First-principles data

Calculations on Bi$_{2}$O$_{5}$ (C2/c) with r2SCAN yield a crystallographic density D$_{x}$ of 8.77 g/cm3, a decomposition energy ΔE$_{d}$ (compound minus competing phases) of 213 meV per atom and a cohesive energy (E$_{coh}$) of 3.42 eV per atom.
Calculations on FeB4 on AlN(000-1) with r2SCAN yield an interface energy per unit area of 2.18 J m-2.